Calculated properties

compound, space group, functional, result
HfVGe, P4/nmm, r²SCAN, isochoric heat capacity (50 K) 15.6 J/(mol K); isochoric heat capacity (100 K) 41.7 J/(mol K); isochoric heat capacity (200 K) 63.0 J/(mol K); isochoric heat capacity (298 K) 69.0 J/(mol K); isochoric heat capacity (600 K) 73.2 J/(mol K); isochoric heat capacity (1000 K) 74.4 J/(mol K)
InSbSe4, P2/m, r2SCAN+rVV10, vibrational entropy (50 K) 36.0 J/(mol K); vibrational entropy (100 K) 94.8 J/(mol K); vibrational entropy (200 K) 182.4 J/(mol K); vibrational entropy (298 K) 238.8 J/(mol K); vibrational entropy (600 K) 341.4 J/(mol K); vibrational entropy (1000 K) 417.0 J/(mol K)
Sr₂ZnIn, P4/mmm, r²SCAN, energy above hull 41 meV/atom; cohesive energy 2.22 eV/atom; states at Fermi level 0.63 per eV per atom; unenhanced Sommerfeld coefficient 5.92 mJ/(mol K²); density 4.70 g/cm³
Y₃TiFe₈, R3m, r²SCAN, energy above hull 47 meV/atom; cohesive energy 4.55 eV/atom; states at Fermi level 0.47 per eV per atom; unenhanced Sommerfeld coefficient 13.4 mJ/(mol K²); density 6.66 g/cm³
LiScPtAl, F4̄3m, r²SCAN, energy above hull 0.0 meV/atom; cohesive energy 4.66 eV/atom; states at Fermi level 0.72 per eV per atom; unenhanced Sommerfeld coefficient 6.80 mJ/(mol K²); density 7.21 g/cm³; formation energy with spin-orbit coupling -0.936 eV/atom
La2NiRu, Amm2, r²SCAN, energy above hull 62 meV/atom; cohesive energy 4.93 eV/atom; states at Fermi level 0.41 per eV per atom; unenhanced Sommerfeld coefficient 3.88 mJ/(mol K²); density 7.86 g/cm³
Sc9Zr4In11, Cmmm, r²SCAN, energy above hull 68 meV/atom; cohesive energy 4.00 eV/atom; states at Fermi level 0.48 per eV per atom; unenhanced Sommerfeld coefficient 27.4 mJ/(mol K²); density 6.27 g/cm³
Nb4Mo3Mn, P4/mmm, r²SCAN, energy above hull 37 meV/atom; cohesive energy 5.80 eV/atom; states at Fermi level 0.61 per eV per atom; unenhanced Sommerfeld coefficient 11.52 mJ/(mol K²); density 9.04 g/cm³